First-principles data

| Compound | Space group | Functional | States at Fermi level with spin-orbit coupling [per eV per atom] |
|---|---|---|---|
| intermetallic La$_5$YSn$_3$ | P6$_3$/mcm, #193 | r2SCAN | 0.67 |